{"compound": "V4C3", "space_group": "Cmmm", "method": "DFT-r2SCAN", "unit cell volume [Å³]": 138.2, "number of formula units Z": 2, "volume per atom [Å³]": 9.870}
{"compound": "ordered Mg0.75Zn0.25F2", "space_group": "Pmmm", "method": "DFT-PBEsol", "unit cell volume (12 atoms) [Å³]": 133.2}
{"compound": "Cs2KHTe2O8", "space_group": "C2/m", "method": "r2SCAN+D3(BJ)-ATM", "unit cell volume (Z = 2) [Å³]": 549.2}
{"compound": "Ag2TeBr6", "space_group": "R-3", "method": "rev-vdW-DF2", "unit cell volume (hexagonal axes, 27 atoms) [Å³]": 786.8}
{"compound": "Sn6S3SeTe2", "space_group": "C2/m", "method": "DFT (LDA)", "unit cell volume [Å³]": 618.0, "number of atoms in the cell": 24}
{"compound": "PdCo", "space_group": "R-3m", "method": "revTPSS", "remark": "not the ground state", "unit cell volume (hexagonal axes, 6 atoms) [Å³]": 77.09}
{"compound": "C2Cl16Si6", "space_group": "P-1", "method": "r2SCAN+D3(BJ)", "unit cell volume [Å³]": 586.7, "number of atoms in the cell": 24, "volume per atom [Å³]": 24.44}
{"compound": "Sr2Pd3Pt", "space_group": "R-3m", "method": "PET-OMat-S (machine-learned potential)", "unit cell volume (hexagonal axes) [Å³]": 372.6, "number of atoms in the cell": 18}
{"compound": "GaAl4As3Sb2", "space_group": "R3m", "method": "PET-OMat-S (machine-learned potential)", "unit cell volume (hexagonal axes) [Å³]": 786.8, "number of formula units Z": 3}
{"compound": "L12 CoPd3", "method": "EAM (force field)", "unit cell volume [Å³]": 55.84, "number of formula units Z": 1}
{"compound": "ThCuAsO", "space_group": "P4/nmm", "method": "MACE-MPA-0 (machine-learned potential)", "unit cell volume (8 atoms) [Å³]": 132.7}
{"compound": "2H-elemental silver", "method": "DFT-PBEsol", "unit cell volume (2 atoms) [Å³]": 33.43}
{"compound": "Ca6HfO8", "space_group": "Fm-3m", "method": "DFT-HSE06", "unit cell volume [Å³]": 867.8, "number of formula units Z": 4}
{"compound": "SCl2", "space_group": "P212121", "method": "r2SCAN+rVV10", "unit cell volume [Å³]": 604.3, "number of atoms in the cell": 24}
{"compound": "AgC5N6H3", "space_group": "P2_1/c", "method": "r2SCAN+rVV10+SOC", "unit cell volume [Å³]": 612.2, "number of formula units Z": 4}
{"compound": "ferric selenite", "space_group": "P6_3/m", "method": "DFT-PBE", "unit cell volume [Å³]": 430.1, "number of formula units Z": 2}
{"compound": "TaSnS2", "space_group": "P6_3/mmc", "method": "DFT-PBE", "unit cell volume [Å³]": 170.4, "number of formula units Z": 2}
{"compound": "GeO2", "space_group": "Pbca", "method": "DFT-r2SCAN", "unit cell volume (Z = 8) [Å³]": 231.8}
{"compound": "Na3Li3Zn2NiO6", "space_group": "P31m", "method": "DFT-r2SCAN", "unit cell volume [Å³]": 160.0, "number of formula units Z": 1}
{"compound": "MnP-type PdSn", "method": "PET-MAD-S 1.6 (machine-learned potential)", "unit cell volume (8 atoms) [Å³]": 156.6}
{"compound": "BSCl", "space_group": "P3m1", "method": "optB86b-vdW", "unit cell volume [Å³]": 50.13, "number of formula units Z": 1, "volume per atom [Å³]": 16.71}
{"compound": "CuAl5", "space_group": "Pmmm", "method": "DFT (LDA)", "unit cell volume (Z = 1) [Å³]": 89.07}
{"compound": "27R-SiC", "space_group": "R3m", "method": "non-SCC DFTB (tight binding)", "unit cell volume (hexagonal axes) [Å³]": 569.5, "number of formula units Z": 27}
{"compound": "Ni8GaGe2", "space_group": "Immm", "method": "DFT-PBEsol", "unit cell volume (Z = 2) [Å³]": 252.4, "volume per atom [Å³]": 11.47}